DFT results

Crystal  Symmetry  Functional  Result  lab value
Rb$_{2}$Te$_{2}$  #55  r2SCAN+rVV10  static permittivity 9.2  -
rock-salt lanthanum monosulfide  -  PBE+D3(BJ)  density of states within about 0.2 eV of the Fermi level 0.566 states/eV per atom; mean Fermi velocity 6.975 10⁵ m/s  -
w-boron nitride  #186  rev-vdW-DF2  lowest optical phonon at the zone centre (negative if imaginary) 470.4 cm⁻¹; mean lattice thermal conductivity at 300 K 655.7 W/(m K); lattice thermal conductivity across the c axis at 300 K 670.9 W/(m K); lattice thermal conductivity along the c axis at 300 K 625.3 W/(m K); mean lattice thermal conductivity at 300 K with a single isotope of each element 1231 W/(m K)  BN (hexagonal): thermal conductivity 0.62 W/(cm K) (in the basal plane, 293 K, pyrolytic (CVD), turbostratic); BN (hexagonal, P63/mmc): thermal conductivity 3 W/(m K) (along c, approximate value); BN (phase not stated): thermal conductivity 60 W/(m K) (ceramic, 298 to 373 K)
brannerite-type cobalt metavanadate  -  r2SCAN+U  computed least direct gap 2.40 eV  -